Simulation summary

According to r²SCAN, Mg$_{3}$Rh$_{2}$Zr (Amm2, no. 38) has a CIELAB lightness of 77, a CIELAB red-green coordinate a* of 0.00, a colour coordinate b* of 1 and a C* (CIELAB color) of 1.

According to r²SCAN, AgPd (P$\bar{6}$m2, no. 187) has a CIELAB lightness of 78, a CIELAB red-green coordinate a* of 4, a colour coordinate b* of 0.00 and a C* (CIELAB color) of 4.

According to r²SCAN, RhV$_{4}$W$_{3}$ (Pmmm, no. 47) has a CIELAB lightness of 82, a CIELAB red-green coordinate a* of 3, a colour coordinate b* of 4 and a C* (CIELAB color) of 5.

At the r²SCAN level, Au$_{2}$Pd$_{4}$Ti (C2/m, no. 12) shows a CIELAB lightness of 86, a CIELAB red-green coordinate a* of -3, a colour coordinate b* of 2 and a C* (CIELAB color) of 3.

At the r²SCAN level, Mn3Co3Si2 (R3m) shows a CIELAB lightness of 76, a CIELAB red-green coordinate a* of -4, a colour coordinate b* of 4 and a C* (CIELAB color) of 5.

According to r²SCAN, AgAl$_{3}$Au$_{2}$CaY$_{2}$ (Amm2, no. 38) has a CIELAB lightness of 79, a CIELAB red-green coordinate a* of 0.00, a colour coordinate b* of 4 and a C* (CIELAB color) of 4.

At the r²SCAN level, Ag$_{2}$Mg$_{8}$Ni (C2/m, no. 12) shows a CIELAB lightness of 90, a CIELAB red-green coordinate a* of 0.00, a colour coordinate b* of 1 and a C* (CIELAB color) of 1.

At the r²SCAN level, N$_{2}$SnU$_{2}$ (I4/mmm, no. 139) shows a CIELAB lightness of 74, a CIELAB red-green coordinate a* of 0.00, a colour coordinate b* of 4 and a C* (CIELAB color) of 4.

At the r²SCAN level, Mo$_{3}$TiVW (P2$_{1}$/m, no. 11) shows a CIELAB lightness of 81, a CIELAB red-green coordinate a* of 0.00, a colour coordinate b* of 2 and a C* (CIELAB color) of 2.

According to r²SCAN, AlLa$_{12}$Si$_{5}$ (Immm, no. 71) has a CIELAB lightness of 80, a CIELAB red-green coordinate a* of -1, a colour coordinate b* of 3 and a C* (CIELAB color) of 3.

At the r²SCAN level, LaPt$_{3}$ (R$\bar{3}$m, no. 166) shows a CIELAB lightness of 81, a CIELAB red-green coordinate a* of 1, a colour coordinate b* of 3 and a C* (CIELAB color) of 3.

At the r²SCAN level, CuHf$_{4}$Ir (Cmmm, no. 65) shows a CIELAB lightness of 79, a CIELAB red-green coordinate a* of -1, a colour coordinate b* of 0.00 and a C* (CIELAB color) of 1.

According to r²SCAN, LaPt$_{4}$Y$_{2}$ (Immm, no. 71) has a CIELAB lightness of 73, a CIELAB red-green coordinate a* of -1, a colour coordinate b* of -5 and a C* (CIELAB color) of 5.

According to r²SCAN, AuZn (P2$_{1}$3, no. 198) has a CIELAB lightness of 88, a CIELAB red-green coordinate a* of 0.00, a colour coordinate b* of 0.00 and a C* (CIELAB color) of 0.00.

According to r²SCAN, F$_{8}$GaIn$_{2}$ (C2/m, no. 12) has a CIELAB lightness of 41, a CIELAB red-green coordinate a* of 37, a colour coordinate b* of 45 and a C* (CIELAB color) of 58.

At the r²SCAN level, Ga$_{4}$RhSc$_{5}$ (P4/mmm, no. 123) shows a CIELAB lightness of 80, a CIELAB red-green coordinate a* of 0.00, a colour coordinate b* of 4 and a C* (CIELAB color) of 4.

At the r²SCAN level, Sr8Au3In4N5 (Immm) shows a CIELAB lightness of 70, a CIELAB red-green coordinate a* of 3, a colour coordinate b* of -2 and a C* (CIELAB color) of 4.

According to r²SCAN, CaF2-type Ga$_{2}$Pt has a CIELAB lightness of 89, a CIELAB red-green coordinate a* of -3, a colour coordinate b* of 32 and a C* (CIELAB color) of 32.

At the r²SCAN level, AuHfPd (P4/nmm, no. 129) shows a CIELAB lightness of 71, a CIELAB red-green coordinate a* of -1, a colour coordinate b* of -3 and a C* (CIELAB color) of 3.

According to r²SCAN, Ga$_{5}$Ti$_{6}$W (C2/m, no. 12) has a CIELAB lightness of 78, a CIELAB red-green coordinate a* of 1, a colour coordinate b* of 3 and a C* (CIELAB color) of 3.

At the r²SCAN level, Zr5TiIn4 (P4/mmm) shows a CIELAB lightness of 76, a CIELAB red-green coordinate a* of -2, a colour coordinate b* of 4 and a C* (CIELAB color) of 5.

At the r²SCAN level, InRu$_{2}$Sc$_{8}$ (Imm2, no. 44) shows a CIELAB lightness of 77, a CIELAB red-green coordinate a* of 0.00, a colour coordinate b* of 1 and a C* (CIELAB color) of 1.

According to r²SCAN, U2N2S (P-3m1) has a CIELAB lightness of 56, a CIELAB red-green coordinate a* of 8, a colour coordinate b* of 1 and a C* (CIELAB color) of 8.

At the r²SCAN level, Dy$_{2}$Ni$_{2}$Sn (P4/mbm, no. 127) shows a CIELAB lightness of 78, a CIELAB red-green coordinate a* of 3, a colour coordinate b* of 1 and a C* (CIELAB color) of 3.

According to r²SCAN, LiSmGe (P-62m) has a CIELAB lightness of 77, a CIELAB red-green coordinate a* of -1, a colour coordinate b* of -1 and a C* (CIELAB color) of 2.

According to r²SCAN, Sc4CoCu2Al (R-3m) has a CIELAB lightness of 73, a CIELAB red-green coordinate a* of 2, a colour coordinate b* of 0.00 and a C* (CIELAB color) of 2.

At the r²SCAN level, Al$_{3}$La$_{2}$Pd$_{4}$Zn (P$\bar{4}$m2, no. 115) shows a CIELAB lightness of 82, a CIELAB red-green coordinate a* of -3, a colour coordinate b* of 12 and a C* (CIELAB color) of 13.

According to r²SCAN, Ag$_{2}$Au$_{6}$Ge (Cmmm, no. 65) has a CIELAB lightness of 90, a CIELAB red-green coordinate a* of 0.00, a colour coordinate b* of 14 and a C* (CIELAB color) of 14.

According to r²SCAN, Cu$_{2}$Ge$_{2}$LaSc (P$\bar{3}$m1, no. 164) has a CIELAB lightness of 74, a CIELAB red-green coordinate a* of -5, a colour coordinate b* of 5 and a C* (CIELAB color) of 7.

According to r²SCAN, HfRhRuTi (F$\bar{4}$3m, no. 216) has a CIELAB lightness of 72, a CIELAB red-green coordinate a* of 1, a colour coordinate b* of -2 and a C* (CIELAB color) of 3.

At the r²SCAN level, La2PtZn5 (Cmcm) shows a CIELAB lightness of 82, a CIELAB red-green coordinate a* of 1, a colour coordinate b* of 8 and a C* (CIELAB color) of 8.

At the r²SCAN level, Pd3CuZn2 (P4/mmm) shows a CIELAB lightness of 80, a CIELAB red-green coordinate a* of 1, a colour coordinate b* of 4 and a C* (CIELAB color) of 4.